First-principles data

With PBEsol+DMFT, we obtain for the titanium chromium niobium carbide TiCrNb2C4 [C2/m] a long-time d-shell moment in the paramagnet (maximum over sites) of 1.116 μ_B, a largest unscreened (instantaneous) d-shell local moment of 2.152 μ_B and an effective mass enhancement of 1.950.